compound & space group & system & method & result \\
\hline
Ruddlesden-Popper Ca$_{3}$Ti$_{2}$O$_{7}$ & - & Y replacing Ca ($\mathrm{Y_{Ca}}$) & the study of a defect in HSE06 (in r²SCAN's lattice) & defect's donor level by HSE06, below the conduction-band bottom 0.06 eV; defect's deepest level by HSE06, from the nearer band edge 0.06 eV \\
monoclinic ZrO$_{2}$ & P2$_{1}$/c & O self-interstitial ($\mathrm{O_{i}}$) & the study of a defect in HSE06 (with r²SCAN's lattice and size correction) & defect's donor level by HSE06, below the conduction-band bottom 4.26 eV; defect's acceptor level by HSE06, above the valence-band top 2.50 eV; defect's deepest level by HSE06, from the nearer band edge 2.50 eV \\
CuBe$_{2}$GaTe$_{4}$ & Pmn2$_{1}$ & H interstitial ($\mathrm{H_{i}}$) & the study of a defect in HSE06 (with r²SCAN+rVV10's lattice and size correction) & defect's donor level by HSE06, below the conduction-band bottom 1.02 eV; defect's acceptor level by HSE06, above the valence-band top 0.59 eV; defect's deepest level by HSE06, from the nearer band edge 0.59 eV; formation energy of interstitial H⁺ at the valence-band top, from H2 gas, by HSE06 1.54 eV \\
BeTe & F-43m & interstitial H & the study of a defect in HSE06 (with r²SCAN+rVV10's lattice and size correction) & defect's donor level by HSE06, below the conduction-band bottom 1.78 eV; defect's acceptor level by HSE06, above the valence-band top 0.88 eV; defect's deepest level by HSE06, from the nearer band edge 0.88 eV; formation energy of interstitial H⁺ at the valence-band top, from H2 gas, by HSE06 1.55 eV \\